r²SCAN gives Li₃P₃O₃N₄ in P-6, no. 174 an average volume per atom of 10.3 Å³ per atom.
r²SCAN+rVV10 gives CsRbPtC₂ in P3m1, no. 156 an average volume per atom of 27.2 Å³ per atom.